DFT results

formula; symmetry; method; result
SnSi3O8; P2/m; rigid-ion Morse (force field); "unit cell volume 110.2 Å³; number of formula units Z 1"
monoclinic MgZn3Hg2S5Se; Cm; PET-OMAD-S (machine-learned potential); "unit cell volume 530.6 Å³; number of formula units Z 2"
MoSe2; P63mc; r2SCAN+rVV10; "unit cell volume 121.7 Å³; number of atoms in the cell 6"
orthorhombic Sc2Te; Pnma; r2SCAN; "unit cell volume 853.6 Å³; number of atoms in the cell 36"